Computed values

[r²SCAN] ZrCoAs (F-43m): cell volume V (Z = 4) = 195.5 Å³, volume per atom = 16.29 Å³
[GGA-PBEsol] Na2LiCa6N3Se3 (C2/m): cell volume V (Z = 2) = 582.8 Å³
[vdW-DF-cx] K2O2 (Cmce, #64): cell volume (Z = 4) = 300.5 Å³
[r2SCAN+rVV10] GeSb3O6 (P21, #4): volume of the unit cell = 639.6 Å³, number of formula units Z = 4, volume per atom = 15.99 Å³